r²SCAN gives Ti2Ga [Immm] a λ of 0.229 and an electron mean free path at 300 K of 6.639 nm.